W4Ta5Ti (P4/mmm); r2SCAN meta-GGA; nearest neighbours (Ta–W) 2.76 Å; nearest neighbours (Ti–Ta) 2.85 Å
AuNi2Sc3 (P4/mmm); r2SCAN meta-GGA; nearest neighbours (Sc–Ni) 2.74 Å; nearest neighbours (Sc–Au) 2.92 Å
YH3 (P-3c1); r2SCAN meta-GGA; nearest neighbours (H–H) 2.13 Å; nearest neighbours (Y–H) 2.14 Å
MnIO2 (R-3m); r2SCAN+U; nearest neighbours (I–O) 2.12 Å; nearest neighbours (Mn–O) 2.19 Å
IrHfSr2O6 (Fm-3m); r2SCAN meta-GGA; nearest neighbours (Ir–O) 1.98 Å; nearest neighbours (Hf–O) 2.04 Å; nearest neighbours (Sr–O) 2.85 Å
Li4KCsSb2 (Pmm2); r2SCAN+rVV10; nearest neighbours (Li–Li) 2.77 Å; nearest neighbours (Li–Sb) 2.79 Å; nearest neighbours (Cs–Li) 3.57 Å; nearest neighbours (K–Li) 3.57 Å
KMnSe2 (P-1); r2SCAN+rVV10; nearest neighbours (Mn–Se) 2.40 Å; nearest neighbours (K–Se) 3.31 Å
ZnPt2CaSi (P4/nmm); r2SCAN meta-GGA; nearest neighbours (Pt–Si) 2.34 Å; nearest neighbours (Pt–Zn) 2.60 Å; nearest neighbours (Ca–Pt) 3.09 Å
Ga2Ni4Y3 (C2/m); r2SCAN meta-GGA; nearest neighbours (Ni–Ga) 2.40 Å; nearest neighbours (Y–Ni) 2.75 Å
SnNiCoSc (F-43m); r2SCAN meta-GGA; nearest neighbours (Co–Sn) 2.70 Å; nearest neighbours (Sc–Co) 2.70 Å; nearest neighbours (Sc–Ni) 2.70 Å
Bi3Y6SbTe2 (C2/m); r2SCAN+rVV10; nearest neighbours (Y–Sb) 3.06 Å; nearest neighbours (Y–Bi) 3.08 Å; nearest neighbours (Y–Te) 3.13 Å
Ru2CoLaB2 (Cmmm); r2SCAN meta-GGA; nearest neighbours (Co–B) 2.10 Å; nearest neighbours (Ru–B) 2.21 Å; nearest neighbours (La–La) 3.01 Å
Al4GaPt3Y2 (P-4m2); r2SCAN meta-GGA; nearest neighbours (Pt–Al) 2.43 Å; nearest neighbours (Ga–Al) 2.54 Å; nearest neighbours (Y–Al) 3.19 Å
C20H20Br2CuN4O4 (P-1); r2SCAN+rVV10; nearest neighbours (H–C) 1.08 Å; nearest neighbours (C–O) 1.24 Å; nearest neighbours (N–C) 1.33 Å; nearest neighbours (Cu–O) 1.93 Å; nearest neighbours (Cu–Br) 2.41 Å
C12H5Cl5 (P-1); r2SCAN+rVV10; nearest neighbours (C–H) 1.08 Å; nearest neighbours (C–C) 1.38 Å; nearest neighbours (C–Cl) 1.71 Å
Y2CaF8 (P4/mmm); r2SCAN meta-GGA; nearest neighbours (Y–F) 2.28 Å; nearest neighbours (Ca–F) 2.36 Å
NaSbO3 (sodium antimonate) (Fd-3m); r2SCAN meta-GGA; nearest neighbours (Sb–O) 1.98 Å; nearest neighbours (Na–O) 2.54 Å
ZrHf4Sc3N8 (R-3m); r2SCAN meta-GGA; nearest neighbours (Hf–N) 2.24 Å; nearest neighbours (Sc–N) 2.27 Å; nearest neighbours (Zr–N) 2.28 Å
Zn8Au2Pd (Imm2); r2SCAN meta-GGA; nearest neighbours (Zn–Zn) 2.52 Å; nearest neighbours (Au–Zn) 2.58 Å; nearest neighbours (Pd–Zn) 2.61 Å
CuSrBaTe3 (Cmcm); r2SCAN+rVV10; nearest neighbours (Cu–Te) 2.63 Å; nearest neighbours (Sr–Te) 3.21 Å; nearest neighbours (Ba–Te) 3.46 Å
double perovskite IrLuBa2O6; r2SCAN meta-GGA; nearest neighbours (Ir–O) 1.97 Å; nearest neighbours (Lu–O) 2.17 Å; nearest neighbours (Ba–O) 2.93 Å
Ni2Hf2P3 (C2/m); r2SCAN meta-GGA; nearest neighbours (Ni–P) 2.19 Å; nearest neighbours (Hf–P) 2.60 Å
Mg2Sc4Y (Cmmm); r2SCAN meta-GGA; nearest neighbours (Mg–Mg) 2.95 Å; nearest neighbours (Sc–Mg) 3.10 Å; nearest neighbours (Sc–Sc) 3.27 Å; nearest neighbours (Y–Y) 3.27 Å
Ca6Zn5Ga (Cmmm); r2SCAN meta-GGA; nearest neighbours (Ca–Zn) 3.15 Å; nearest neighbours (Ca–Ga) 3.16 Å
UPm2Sr3P6 (C2/m); r2SCAN+rVV10; nearest neighbours (U–P) 2.70 Å; nearest neighbours (Pm–P) 2.91 Å; nearest neighbours (Sr–P) 3.04 Å
TlAmSe2 (R-3m); r2SCAN+rVV10; nearest neighbours (Am–Se) 2.92 Å; nearest neighbours (Tl–Se) 3.30 Å
TlGe2Se4 (Cm); r2SCAN+rVV10; nearest neighbours (Ge–Se) 2.31 Å; nearest neighbours (Tl–Se) 3.19 Å
In4NaF12 (I4/mmm); r2SCAN meta-GGA; nearest neighbours (In–F) 2.10 Å; nearest neighbours (Na–F) 2.48 Å
Fe2Sc2Ge2C (C2/m); r2SCAN meta-GGA; nearest neighbours (Fe–C) 1.84 Å; nearest neighbours (Sc–C) 2.39 Å; nearest neighbours (Fe–Ge) 2.40 Å
ZnAuCuPt (Pmmm); r2SCAN meta-GGA; nearest neighbours (Cu–Au) 2.67 Å; nearest neighbours (Pt–Zn) 2.67 Å
Ga3IrMg3 (C2/m); r2SCAN meta-GGA; nearest neighbours (Ir–Ga) 2.45 Å; nearest neighbours (Ga–Ga) 2.54 Å; nearest neighbours (Mg–Ga) 2.72 Å; nearest neighbours (Mg–Ir) 2.77 Å
Ca3AgBi3 (C2/m); r2SCAN+rVV10; nearest neighbours (Ag–Bi) 2.85 Å; nearest neighbours (Ca–Ag) 3.14 Å; nearest neighbours (Ca–Bi) 3.20 Å